- Mg$_{3}$Si$_{4}$Sr$_{2}$ (C2/m): r2SCAN meta-GGA shortest Si–Si distance 2.40 angstrom, nearest-neighbour bond length d(Mg–Si) 2.69 angstrom, nearest-neighbour bond length d(Sr–Si) 3.25 angstrom
- Sc2AlB6 (Pbam): r2SCAN meta-GGA shortest B–B distance 1.69 angstrom, nearest-neighbour bond length d(Al–B) 2.27 angstrom, nearest-neighbour bond length d(Sc–B) 2.46 angstrom
- O$_{4}$PdRu (P2$_{1}$/c): r2SCAN meta-GGA nearest-neighbour bond length d(Ru–O) 1.95 angstrom, nearest-neighbour bond length d(Pd–O) 1.99 angstrom
- MnFeZn4 (P4/mmm): r2SCAN meta-GGA nearest-neighbour bond length d(Fe–Zn) 2.63 angstrom, shortest Mn–Mn distance 2.68 angstrom, shortest Zn–Zn distance 2.68 angstrom
- Cl$_{6}$Fr$_{2}$NaPm (Fm$\bar{3}$m): r2SCAN+rVV10 nearest-neighbour bond length d(Pm–Cl) 2.70 angstrom, nearest-neighbour bond length d(Na–Cl) 2.72 angstrom, nearest-neighbour bond length d(Fr–Cl) 3.83 angstrom
- Sc6GaP2Se3 (C2/m): r2SCAN meta-GGA nearest-neighbour bond length d(Sc–P) 2.61 angstrom, nearest-neighbour bond length d(Sc–Ga) 2.68 angstrom, nearest-neighbour bond length d(Sc–Se) 2.73 angstrom
- Cu$_{4}$Ga$_{3}$SiY$_{2}$ (P$\bar{4}$m2): r2SCAN meta-GGA nearest-neighbour bond length d(Cu–Ga) 2.39 angstrom, nearest-neighbour bond length d(Cu–Si) 2.41 angstrom, nearest-neighbour bond length d(Y–Ga) 3.10 angstrom
- AgGa$_{3}$La (I$\bar{4}$m2): r2SCAN meta-GGA shortest Ga–Ga distance 2.48 angstrom, nearest-neighbour bond length d(Ag–Ga) 2.62 angstrom, nearest-neighbour bond length d(La–Ga) 3.31 angstrom
- GeHgI$_{4}$ (C2/m): r2SCAN+rVV10 nearest-neighbour bond length d(Ge–I) 3.00 angstrom, nearest-neighbour bond length d(Hg–I) 3.02 angstrom
- S$_{5}$Ta (P2$_{1}$/m): r2SCAN+rVV10 shortest S–S distance 2.00 angstrom, nearest-neighbour bond length d(Ta–S) 2.43 angstrom
- Cs$_{2}$F$_{7}$Np$_{2}$O$_{4}$P (P2$_{1}$/c): r2SCAN meta-GGA nearest-neighbour bond length d(P–O) 1.54 angstrom, nearest-neighbour bond length d(Np–F) 2.15 angstrom, nearest-neighbour bond length d(Cs–F) 2.84 angstrom
- CuF$_{6}$K$_{2}$Tl (Fm$\bar{3}$m): r2SCAN meta-GGA nearest-neighbour bond length d(Cu–F) 1.98 angstrom, nearest-neighbour bond length d(Tl–F) 2.35 angstrom, nearest-neighbour bond length d(K–F) 3.06 angstrom
- CeMo$_{2}$O$_{9}$Sb (C2/c): r2SCAN+U nearest-neighbour bond length d(Mo–O) 1.74 angstrom, nearest-neighbour bond length d(Sb–O) 1.99 angstrom, nearest-neighbour bond length d(Ce–O) 2.42 angstrom
- GaNi$_{6}$Sn (P4/mmm): r2SCAN meta-GGA nearest-neighbour bond length d(Ni–Ga) 2.49 angstrom, shortest Ni–Ni distance 2.49 angstrom, nearest-neighbour bond length d(Ni–Sn) 2.57 angstrom
- Ga$_{2}$IrLaNi (P4/nmm): r2SCAN meta-GGA nearest-neighbour bond length d(Ni–Ga) 2.42 angstrom, nearest-neighbour bond length d(Ir–Ga) 2.51 angstrom, nearest-neighbour bond length d(La–Ir) 3.21 angstrom
- IrLa$_{2}$Ru$_{3}$ (R$\bar{3}$m): r2SCAN meta-GGA shortest Ru–Ru distance 2.66 angstrom, nearest-neighbour bond length d(Ru–Ir) 2.77 angstrom, nearest-neighbour bond length d(La–Ir) 3.14 angstrom
- BaAlF6 (R-3m): r2SCAN meta-GGA nearest-neighbour bond length d(Al–F) 1.80 angstrom, nearest-neighbour bond length d(Ba–F) 2.75 angstrom
- GaOSc$_{2}$Y (P4/mmm): r2SCAN meta-GGA nearest-neighbour bond length d(Sc–O) 2.19 angstrom, nearest-neighbour bond length d(Y–O) 2.32 angstrom, nearest-neighbour bond length d(Y–Ga) 3.10 angstrom
- Ag$_{2}$AsS$_{4}$Sb (Imma): r2SCAN meta-GGA nearest-neighbour bond length d(As–S) 2.64 angstrom, nearest-neighbour bond length d(Ag–S) 2.70 angstrom, nearest-neighbour bond length d(Sb–S) 2.73 angstrom
- SrZnGe (P-6m2): r2SCAN meta-GGA nearest-neighbour bond length d(Zn–Ge) 2.48 angstrom, nearest-neighbour bond length d(Sr–Zn) 3.39 angstrom
- BaCaF$_{7}$Fe (P2$_{1}$/c): r2SCAN+U nearest-neighbour bond length d(Fe–F) 1.89 angstrom, nearest-neighbour bond length d(Ca–F) 2.20 angstrom, nearest-neighbour bond length d(Ba–F) 2.60 angstrom
- AmFrO$_{8}$Se$_{2}$ (P$\bar{1}$): r2SCAN meta-GGA nearest-neighbour bond length d(Se–O) 1.62 angstrom, nearest-neighbour bond length d(Am–O) 2.33 angstrom, nearest-neighbour bond length d(Fr–O) 3.30 angstrom
- Br$_{6}$LiNp (R$\bar{3}$): r2SCAN+rVV10 nearest-neighbour bond length d(Np–Br) 2.68 angstrom, nearest-neighbour bond length d(Li–Br) 2.73 angstrom
- Rb2AgI3 (Pnma): r2SCAN+rVV10 nearest-neighbour bond length d(Ag–I) 2.84 angstrom, nearest-neighbour bond length d(Rb–I) 3.59 angstrom